Calculated properties

compound	space group	theory	remark	result
CsPt2Al	I-42d	DFT (r2SCAN)	-	unit cell volume (Z = 4) 437.4 Å³; volume per atom 27.34 Å³
Rb2PdF6	Fm-3m	DFT (r2SCAN)	-	unit cell volume 622.4 Å³; number of atoms in the cell 36; volume per atom 17.29 Å³
orthorhombic bismuth metasilicate	Cmc21, no. 36	DFT (PBEsol)	-	volume of the unit cell (32 atoms) 442.8 Å³
intermetallic BaCa2Pd9	R-3m, no. 166	DFT (r2SCAN)	-	volume of the unit cell (hexagonal axes, Z = 3) 682.2 Å³
jamesonite (Pb4FeSb6S14)	-	rVV10	-	unit cell volume 1226 Å³; number of formula units Z 2
delafossite cuprous chromite	-	DFT (PBE)	not the ground state	unit cell volume (hexagonal axes) 135.0 Å³; number of formula units Z 3
intermetallic ScTa3Ru4	Pmmm, no. 47	DFT (r2SCAN)	-	unit-cell volume (8 atoms) 126.6 Å³
PrPt2	Fd-3m	MACE-MPA-0 (a learned potential that was trained on PBE), at its own relaxed structure and not DFT's	-	unit cell volume 481.4 Å³; number of atoms in the cell 24